{"compound": "V2GaS4", "space_group": "Fd-3m", "method": "PBEsol+SOC", "remark": "not the ground state", "largest spin moment on one atom [μB]": 2.074, "largest orbital moment on one atom, in size [μB]": 0.046}
{"compound": "BiAlO₃", "space_group": "R3m, no. 160", "method": "DFT-r2SCAN", "powder d [pm/V]": 12.2, "largest d with pump and harmonic polarised alike [pm/V]": 17.4, "Miller ratio [pm/V]": 0.152}
{"compound": "Ba2AgGa3", "space_group": "Fmmm", "system": "K substituting for Ba (next to 2 Ag and 10 Ga), 1 in 8", "method": "r²SCAN+rVV10", "density of states within about 0.4 eV of the Fermi level [states/eV per atom]": 0.636}
{"compound": "Sr₂Rh", "system": "film, in (111) orientation,, ≈8-Å-thick layer", "method": "DFT-PBEsol", "work function [eV]": 2.4}